Simulation summary

C₆H₅BrN₂ (P2₁/c, #14) was studied in r2SCAN + spin-orbit coupling, where its magnitude of the valence-band spin splitting equals 0.00 meV, its valence-band spin-splitting coefficient α equals 0.00 eV Å, its conduction-band spin splitting Δ_c equals 0.00 meV and its conduction band spin splitting parameter α_c equals 0.00 eV Å. F5 Ge1 Li1 (C2/c, #15) was studied in r2SCAN + spin-orbit coupling, where its magnitude of the valence-band spin splitting equals 0.00 meV, its valence-band spin-splitting coefficient α equals 0.00 eV Å, its conduction-band spin splitting Δ_c equals 0.00 meV and its conduction band spin splitting parameter α_c equals 0.00 eV Å. Br2 I1 La1 (Cmcm, #63) was studied in r2SCAN + spin-orbit coupling, where its magnitude of the valence-band spin splitting equals 0.00 meV, its valence-band spin-splitting coefficient α equals 0.00 eV Å, its conduction-band spin splitting Δ_c equals 0.00 meV and its conduction band spin splitting parameter α_c equals 0.00 eV Å. Within r2SCAN + spin-orbit coupling, Na4 O16 Th1 W4 (I4₁/a, #88) is found to have a magnitude of the valence-band spin splitting of 0.00 meV, a valence-band spin-splitting coefficient α of 0.00 eV Å, a conduction-band spin splitting Δ_c of 0.00 meV and a conduction band spin splitting parameter α_c of 0.00 eV Å.